DFT results

monoclinic Al₄PAsBiSb [Pm, monoclinic] by PET-MAD-S 1.6+D3(BJ) (machine-learned potential) => cell volume 204.6 Å³, number of formula units Z 1
orthorhombic V₃Cu₇Li₂Te₁₂ [Cmm2, orthorhombic] by r²SCANh => cell volume (48 atoms) 1281 Å³, volume per atom 26.69 Å³
orthorhombic MnCoB₂ [Amm2, orthorhombic] by PBE => cell volume 64.51 Å³, number of formula units Z 2
rhombohedral Al₃Pd₄Si [R3, rhombohedral] by PET-MAD-S 1.6 (machine-learned potential) => cell volume (hexagonal axes) 341.6 Å³, number of atoms in the cell 24
trigonal Sr₂SeI₂ [P-3m1, trigonal] by PET-OMat-S+D3(BJ) (machine-learned potential) => cell volume (Z = 1) 190.1 Å³
hexagonal AuAgEu₂As₂ [P-6m2, hexagonal] by PBEsol => cell volume 134.1 Å³, number of formula units Z 1
Ga2AlN3 [I-4m2] by PET-OMAD-S (machine-learned potential) => cell volume (Z = 2) 132.9 Å³, volume per atom 11.08 Å³
orthorhombic Cd₄Ca₃ [Immm, orthorhombic] by PBEsol => cell volume (14 atoms) 376.6 Å³, volume per atom 26.90 Å³
Cu2BiAlOSe3 [P1] by r²SCAN+D3(BJ)-ATM => cell volume 161.6 Å³, number of formula units Z 1, volume per atom 20.20 Å³
Ti3Si [P63/mmc] by r²SCAN => cell volume (8 atoms) 123.6 Å³
rhombohedral Cu₃Co [R-3m, rhombohedral] by PET-OMat-S (machine-learned potential) => cell volume (hexagonal axes) 138.5 Å³, number of formula units Z 3, volume per atom 11.55 Å³
VMo [Cmmm] by r²SCAN-L => cell volume 58.24 Å³, number of atoms in the cell 4
tetragonal Sn₂CdCaAs₄ [I-4, tetragonal] by r²SCANh => cell volume 478.2 Å³, number of formula units Z 2, volume per atom 29.89 Å³
tetragonal PdNbTa [P4/nmm, tetragonal] by PET-OMat-S (machine-learned potential) => cell volume (Z = 2) 103.5 Å³, volume per atom 17.24 Å³
GdBiO3 [Cc] by r²SCAN => cell volume 963.6 Å³, number of formula units Z 12
Mo2S3Se [Imm2] by PET-OMat-S+D3(BJ) (machine-learned potential) => cell volume (24 atoms) 432.6 Å³, volume per atom 18.03 Å³